DFT results

With AM05, we obtain for dinickel silicide (Ni2Si) in Pmmn an average DOS within approximately ±0.2 eV of the Fermi level of 0.428 states/eV per atom.
With DFT-PBEsol, we obtain for Pd2AuIn in P4/mmm an average DOS within approximately ±0.2 eV of the Fermi level of 0.175 states/eV per atom, a mean magnitude of the group velocity on the Fermi surface of 6.170 10⁵ m/s, a VRH shear modulus G of 61.80 GPa, a Young's modulus E in the Hill approximation of 165.1 GPa, a C11 of 227.7 GPa and a C12 of 129.2 GPa.
Calculations on TaAlB4 in P6/mmm with MS-PBEl yield an average DOS within approximately ±0.2 eV of the Fermi level of 0.128 states/eV per atom.
Calculations on Hf2ZrSe2Te4 in P3m1 (+1.6% uniaxial strain along [11-20]) with DFT (LDA) yield an average DOS within approximately ±0.2 eV of the Fermi level of 0.286 states/eV per atom, an energy relative to the unstrained structure of 1.680 meV per atom and a stress along the uniaxial loading direction (positive for tension) of 1.203 GPa.
Calculations on MgRuCo2C in P4/mmm with DFT (LDA) yield an average DOS within approximately ±0.2 eV of the Fermi level of 1.004 states/eV per atom, a largest on-site spin moment of 0.000 μB and a DOS spin polarization near E_F of -16.65 %.
With DFT-HSE06, we obtain for a (010)-oriented surface of HfNbTi2C4 in Cm (4.7 Å film) an average DOS within approximately ±0.2 eV of the Fermi level of 0.308 states/eV per atom.
Calculations on CaNiSi2 in P6_3/mmc with DFT-PBEsol yield an average DOS within approximately ±0.2 eV of the Fermi level of 0.322 states/eV per atom, a VRH shear modulus G of 56.29 GPa, a Young's modulus E in the Hill approximation of 139.6 GPa, a total-energy difference E − E_Cmcm of 19.48 meV per atom, a Voigt-Reuss-Hill Poisson ratio ν_VRH of 0.240 and a longitudinal acoustic velocity (polycrystalline average) of 6.560 km/s.
Calculations on ordered NbGe0.25Sn0.75 in P-43m with TM yield an average DOS within approximately ±0.2 eV of the Fermi level of 1.235 states/eV per atom.
With DFT-r2SCAN, we obtain for Ni3Pb in Pm-3m (on the lattice of Pt3Pb) an average DOS within approximately ±0.2 eV of the Fermi level of 0.664 states/eV per atom, a mean magnitude of the group velocity on the Fermi surface of 3.347 10⁵ m/s, a DOS spin polarization near E_F of -27.13 % and a largest on-site spin moment of 0.642 μB.
Calculations on MnCoPt6Ni in Fmm2 with DFT-PBEsol yield an average DOS within approximately ±0.2 eV of the Fermi level of 1.179 states/eV per atom, a DOS spin polarization near E_F of -12.52 % and a largest on-site spin moment of 3.225 μB.
Calculations on VNbC2 in P-6m2 (on the lattice of TaNbC2) with DFT (LDA) yield an average DOS within approximately ±0.2 eV of the Fermi level of 0.651 states/eV per atom and a mean magnitude of the group velocity on the Fermi surface of 4.011 10⁵ m/s.
Calculations on BaBiN3 in Pm-3m with DFT-HSE06 yield an average DOS within approximately ±0.2 eV of the Fermi level of 0.883 states/eV per atom.
With MS1, we obtain for PdAuPtSn2 in P3m1 (on the lattice of PdAuNiSn2) an average DOS within approximately ±0.2 eV of the Fermi level of 0.353 states/eV per atom.
With SCAN+rVV10, we obtain for Ir2Rh3Ag in P3m1 (+1.5% uniaxial strain along [0001], other dimensions held) an average DOS within approximately ±0.2 eV of the Fermi level of 1.113 states/eV per atom, an energy relative to the unstrained structure of 3.558 meV per atom and a stress along the uniaxial loading direction (positive for tension) of 5.812 GPa.
Calculations on a (10-10)-oriented surface of ordered YPt2In0.5Ga0.5 in P-3m1 (3.8 Å film) with v2-sregTM (remark: doubtful) yield an average DOS within approximately ±0.2 eV of the Fermi level of 0.611 states/eV per atom.
Calculations on FeAuBi4 in P2/m (on the lattice of FeAuSb4) with optB88-vdW yield an average DOS within approximately ±0.2 eV of the Fermi level of 0.504 states/eV per atom.
With DFT-PBEsol, we obtain for LaNi in Cmcm an average DOS within approximately ±0.2 eV of the Fermi level of 0.832 states/eV per atom and a mean magnitude of the group velocity on the Fermi surface of 3.978 10⁵ m/s.
Calculations on Pt5Cu in P-62m with MN12-L yield an average DOS within approximately ±0.2 eV of the Fermi level of 1.487 states/eV per atom.
Calculations on La3Zn4Si2 in P-62m (on the lattice of Sc3Zn4Si2) with OFR2 yield an average DOS within approximately ±0.2 eV of the Fermi level of 0.450 states/eV per atom.
Calculations on NbW4Mo2 in Cm (+3% biaxial strain in the (001) plane, other dimensions held) with LAK yield an average DOS within approximately ±0.2 eV of the Fermi level of 0.364 states/eV per atom.
With DFT (LDA), we obtain for hcp aluminium in P6_3/mmc (+0.8% uniaxial strain along [0001]) an average DOS within approximately ±0.2 eV of the Fermi level of 0.421 states/eV per atom and a mean magnitude of the group velocity on the Fermi surface of 14.70 10⁵ m/s.
With HSE12, we obtain for Nb3Mn in P4/nmm (remark: not the ground state) an average DOS within approximately ±0.2 eV of the Fermi level of 0.725 states/eV per atom, a DOS spin polarization near E_F of -19.66 % and a largest on-site spin moment of 4.308 μB.
Calculations on Al2SbBi in R-3m with rSCAN yield an average DOS within approximately ±0.2 eV of the Fermi level of 0.479 states/eV per atom and a mean magnitude of the group velocity on the Fermi surface of 8.585 10⁵ m/s.
With AM05, we obtain for HfGaAl2 in I4/mmm an average DOS within approximately ±0.2 eV of the Fermi level of 0.288 states/eV per atom and a mean magnitude of the group velocity on the Fermi surface of 7.219 10⁵ m/s.
Calculations on TaW2Nb in Pm with HSE12s yield an average DOS within approximately ±0.2 eV of the Fermi level of 0.676 states/eV per atom and a mean magnitude of the group velocity on the Fermi surface of 5.697 10⁵ m/s.
With DFT-PBEsol, we obtain for YTaGe in P4/nmm (remark: doubtful: the average over energy may be far from the value at the Fermi level itself, and can even change the other way) an average DOS within approximately ±0.2 eV of the Fermi level of 0.989 states/eV per atom.
Calculations on orthorhombic nickel monogermanide in Pnma (-1% biaxial strain in the (001) plane) with rMS-RPBEl yield an average DOS within approximately ±0.2 eV of the Fermi level of 0.330 states/eV per atom.
Calculations on the (10-10) surface of CoMoAs2 in P63/mmc (8.9 Å film) with DFT-r2SCAN yield an average DOS within approximately ±0.2 eV of the Fermi level of 0.742 states/eV per atom.
With DFT-PBEsol, we obtain for MnP-type palladium monosilicide in Pnma (at 3 GPa) an average DOS within approximately ±0.2 eV of the Fermi level of 0.235 states/eV per atom.
With v2-sregTM, we obtain for ScSbSe in P4/nmm (+4.5% uniaxial strain along [001], other dimensions held) an average DOS within approximately ±0.2 eV of the Fermi level of 0.441 states/eV per atom.
With DFT-HSE06, we obtain for AlZn3 in R-3m (-3% biaxial strain in the (0001) plane) (remark: doubtful: it relaxed to a cell whose proportions differ from the given one's by over 8%) an average DOS within approximately ±0.2 eV of the Fermi level of 0.248 states/eV per atom, a mean magnitude of the group velocity on the Fermi surface of 14.92 10⁵ m/s, an energy relative to the unstrained structure of 5.608 meV per atom and a ⟨σ_∥⟩ (tension positive) of -2.552 GPa.
Calculations on ScPt7 in Fm-3m with DFT-r2SCAN (remark: doubtful) yield an average DOS within approximately ±0.2 eV of the Fermi level of 0.951 states/eV per atom.